{"formula": "AsS", "sg": "Pbcn", "case": "S vacancy, site 8d at 0.11 0.39 0.54, in the growth that favours it most", "xc": "r²SCAN+rVV10 with HSE06 band edges", "defect formation energy ΔHD,q (q = 0, EF = EV) [eV]": 0.52, "defect formation energy ΔHD,q (q = -2, EF = EV) [eV]": 3.26}
{"formula": "La2O2(SeO4)", "sg": "C2/c", "case": "at 600 K", "xc": "r2SCAN", "cubic anharmonic force as a percentage of the harmonic force at classical thermal displacements": 23, "percentage of the inverse lifetime of heat-carrying phonons due to four-phonon collisions": 13, "coherence contribution to lattice thermal conductivity in percent": 22}
{"formula": "Tl₂BiNpO₈", "sg": "Cmmm, orthorhombic", "xc": "r2SCAN", "mean atomic volume [A^3/atom]": 14.7}
{"formula": "CaLaAsTe", "sg": "R3m", "case": "on the lattice of CaLaAsSe", "xc": "r2SCAN", "mean nearest-neighbour distance [Å]": 2.985, "average nearest-neighbor distance at the 6-coordinate Te site [Å]": 3.157}
{"formula": "Tb₂Au₂Sn", "sg": "P4/mbm, tetragonal", "xc": "r2SCAN", "density of states at the Fermi energy including spin-orbit interaction [per eV per atom]": 0.38}
{"formula": "TiPtS₂Se₂", "sg": "P3̄m1, trigonal", "case": "at 6 GPa", "xc": "LDA", "density of states N(E) averaged over approximately EF ± 0.2 eV [states/eV per atom]": 0.241}
{"formula": "elpasolite Cs₂NaScF₆", "sg": "Fm3̄m, cubic", "case": "F monovacancy", "xc": "r²SCAN with HSE06 band edges", "E_ZPL (hole capture, initial charge 0) [eV]": 6.81, "relaxation energy E_rel (hole capture, initial charge 0) [eV]": 1.39, "mean phonon energy of the q → q + 1 hole-capture transition with q = 0 [meV]": 42, "Huang–Rhys factor (lower bound) for hole capture in the 0 charge state": 32.8, "peak photon energy emitted if hole capture by the 0 charge state is radiative [eV]": 5.42}
{"formula": "Mg8Si3GeO16", "sg": "Pm", "xc": "BLYP+D3(BJ)", "calculated E_gap [eV]": 4.58}
{"formula": "ZrTiIr₂Sb₂", "sg": "Pm, monoclinic", "xc": "HSE06", "calculated E_gap [eV]": 1.79}
{"formula": "2H-AuAlO₂", "xc": "r2SCAN", "remark": "without LO-TO splitting", "highest-frequency Γ mode without LO–TO splitting [cm⁻¹]": 797}
{"formula": "Ba2CaPd4Ge3", "sg": "P-4m2", "xc": "r2SCAN", "remark": "metallic, and in good metals electrons carry most of the heat", "bulk modulus divided by modulus of rigidity": 3.04, "vl [km s⁻¹]": 3.78, "transverse wave speed cT [km s⁻¹]": 1.81, "mean sound velocity vm [km s⁻¹]": 2.04, "ΘD [K]": 216, "minimal lattice thermal conductivity (k_min) [W m⁻¹ K⁻¹]": 0.52}
{"formula": "Mg₃HgSe₄", "sg": "P4̄3m, cubic", "xc": "DD-r²SCANH with spin-orbit coupling", "calculated E_gap [eV]": 2.76}
{"formula": "hafnium zirconate", "sg": "P2₁, monoclinic", "case": "holes", "xc": "HSE06 with spin–orbit coupling", "Seebeck coefficient (1e+18 cm⁻³ doping, 300 K) [μV K⁻¹]": 625, "Seebeck coefficient (1e+19 cm⁻³ doping, 300 K) [μV K⁻¹]": 428, "Seebeck coefficient (1e+20 cm⁻³ doping, 300 K) [μV K⁻¹]": 242, "Seebeck coefficient (1e+21 cm⁻³ doping, 300 K) [μV K⁻¹]": 113}
{"formula": "Pd₆PtGa₂", "sg": "Fmmm, orthorhombic", "xc": "r2SCAN", "bulk modulus [GPa]": 177}
{"formula": "BaSn₂Te₃(110) surface", "sg": "Pmc2₁, orthorhombic", "case": "4.1 Å film", "xc": "LDA", "remark": "doubtful: it includes the strain energy of another functional's geometry", "E_surf [J m⁻²]": 0.41}
{"formula": "Ba3Au2Ge2", "sg": "Immm", "xc": "r2SCAN", "wavelength of the dip in reflectivity [nm]": 660, "reflectance at the dip [%]": 38}
{"formula": "KBi₄F₁₃", "sg": "I4̄, tetragonal", "case": "Bi-site Zr, in the growth that favours it most", "xc": "r²SCAN with HSE06 band edges", "remark": "further charges may be stable", "ΔHf (EF = E_VBM + Eg/2) [eV]": -0.11}
{"formula": "CuHgInTe₃(010) surface", "sg": "Cm, monoclinic", "case": "top layer CuHgInTe₃, then CuHgInTe₃", "xc": "r²SCAN+rVV10", "E_surf [J m⁻²]": 0.39}
{"formula": "AgInSeS", "sg": "Cc", "case": "In vacancy", "xc": "r²SCAN+rVV10 with HSE06 band edges", "remark": "further charges may be stable", "trap level Et − Ev (+1/+2) [eV]": 0.11, "trap depth Ec − Et (+1/+2) [eV]": 1.11, "trap level Et − Ev (0/+1) [eV]": 0.17, "trap depth Ec − Et (0/+1) [eV]": 1.05, "trap level Et − Ev (-1/0) [eV]": 0.60, "trap depth Ec − Et (-1/0) [eV]": 0.62}
{"formula": "baddeleyite-type hafnium dioxide", "case": "pair made of Hf-site Sr and Hf-site Sr", "xc": "r2SCAN", "E(d = 4.54 Å) − E(nearest pair) for q = -4 (lowest found) [eV]": -0.20}
{"formula": "Pd₇Hg", "sg": "Fm3̄m, cubic", "xc": "r2SCAN", "density of states N(E) averaged over approximately EF ± 0.2 eV [states/eV per atom]": 1.439}
{"formula": "Cu₂ZnSi₂", "sg": "C2/m, monoclinic", "case": "-1% biaxial strain in the (001) plane", "xc": "r²SCAN-L", "density of states N(E) averaged over approximately EF ± 0.2 eV [states/eV per atom]": 0.290}
{"formula": "Hf₅Sb₄", "sg": "P6₃/mcm, hexagonal", "xc": "MACE-MPA-0 (machine-learned potential)", "remark": "without LO-TO splitting", "highest-frequency Γ mode without LO–TO splitting [cm⁻¹]": 215}
{"formula": "Co4Pd3Ru", "sg": "Immm", "xc": "r2SCAN", "mean atomic volume [A^3/atom]": 13.0}
{"formula": "MgIr₂In", "sg": "Fm3̄m, cubic", "case": "Mg-site Cd, 1 in 8", "xc": "PET-OMat-S (machine-learned potential)", "substitution energy E_sub [eV]": 1.39}
{"formula": "BaCaOS", "sg": "P6₃mc, hexagonal", "xc": "HSE06", "mean atomic volume [A^3/atom]": 25.9}
{"formula": "Y6GaTe5", "sg": "C2/m", "xc": "r²SCAN+rVV10", "ε1 at 633 nm": 4.0, "imaginary dielectric function ε2(633 nm)": 7.1}
{"formula": "ZnAl5", "sg": "P4/mmm", "xc": "r2SCAN", "bare Drude plasma energy [eV]": 11.09, "minimum unscreened ħω_p over polarizations [eV]": 10.39, "energy of the lowest plasmon mode [eV]": 15.82, "quasi-static Q_LSPR (−ε1/ε2) at 633 nm": 0.97, "solar absorptivity of the opaque material [%]": 11, "VLT (10 nm film) [%]": 7}
{"formula": "PtZn₂Ga", "sg": "P4/mmm, tetragonal", "xc": "r²SCAN+rVV10", "mean atomic volume [A^3/atom]": 14.2}
{"formula": "cubic perovskite LaCuO₃", "xc": "r2SCAN", "energy released on O₂ uptake [eV per molecule]": 0.00, "first-step O₂ uptake by mass [%]": 0.0}
{"formula": "Ba₂SrCu₃As₃", "sg": "R32, rhombohedral", "case": "R32 order with 58% unlike pairs", "xc": "r2SCAN", "ΔHf [eV/atom]": -0.90}
{"formula": "Ba₃B₂Se₆", "sg": "C2/m, monoclinic", "xc": "r²SCAN+rVV10", "specific heat at constant volume at 298 K [J/g·K]": 0.269}